La₂YCd₃ (P3̄m1) by r²SCAN → cell volume (6 atoms) 174.4 Å³, volume per atom 29.07 Å³
CuCoTe₂ (P3m1) by r²SCAN+rVV10 → unit cell volume (Z = 1) 84.28 Å³, volume per atom 21.07 Å³
IrPtGe₂ (Pmn2₁) by GGA-PBEsol → unit cell volume (Z = 2) 125.7 Å³
Cd₂SnPbP₃Sb (P1) by GGA-PBEsol → volume of the unit cell (Z = 1) 221.5 Å³
FePd₃ (I4/mmm) by r²SCAN → conventional cell volume (Z = 2) 115.3 Å³, volume per atom 14.41 Å³
Mg₂CuHg₃O₆ (C2/m) by GGA-PBEsol → unit cell volume 314.2 Å³, number of formula units Z 2, volume per atom 13.09 Å³
Nd₄Cu₅O₁₁ (C2/m) by r²SCAN → unit-cell volume (80 atoms) 1014 Å³
thallium(I) oxide (Tl₂O) (R3̄m) by LAK → cell volume V (hexagonal axes, 18 atoms) 477.4 Å³
vacancy-ordered double perovskite rubidium hexachlorostannate by GGA-PBEsol → volume of the unit cell (Z = 4) 1027 Å³
lithium thioantimonate (Li₃SbS₄) (P4̄3m) by PBEsol+D3(BJ) → cell volume 205.8 Å³, number of atoms in the cell 8, volume per atom 25.73 Å³
HfTa4CN4 (R3m) by r²SCAN → cell volume V (hexagonal axes, 30 atoms) 328.9 Å³, volume per atom 10.96 Å³
Na₁₂Hg₂CuAgO₈ (Amm2) by r²SCAN → conventional cell volume 856.1 Å³, number of atoms in the cell 48, volume per atom 17.84 Å³
Hf₃Ni (Cmcm) by r²SCAN → cell volume V (Z = 4) 306.7 Å³
LiIrF₆ (R3̄) by vdW-DF-cx → unit cell volume (hexagonal axes, 24 atoms) 303.1 Å³, volume per atom 12.63 Å³
tungsten diselenide (WSe₂) (P6̄m2) by r²SCAN+rVV10 → unit cell volume 192.6 Å³, number of formula units Z 3
Rb₂SeI₆ (Fm3̄m) by vdW-DF-C09 → volume of the unit cell 1414 Å³, number of formula units Z 4
alpha-PbO2-type tin dioxide by optB88-vdW → unit-cell volume (12 atoms) 151.5 Å³
ZrMo₂Se₈ (P3̄m1) by rVV10 → volume of the conventional unit cell 320.8 Å³, number of atoms in the cell 11
Mg2MnO3 (C2/m) by r²SCAN+U → cell volume 237.1 Å³, number of formula units Z 4
Si3P4 (Pmn21) by LAK → unit cell volume (14 atoms) 278.5 Å³, volume per atom 19.89 Å³
C26H22N6S8 (P-1) by r²SCAN+rVV10 → conventional cell volume (Z = 1) 720.4 Å³
Pb9TiO11 (P4) by HSE06+D3 → unit cell volume 369.8 Å³, number of formula units Z 1, volume per atom 17.61 Å³
Ag₃SnTe₃ (P2₁/c) by r²SCAN → conventional cell volume (Z = 4) 888.7 Å³
CoZnVO₄ (P4₁22) by PBE+U → unit cell volume (Z = 4) 306.3 Å³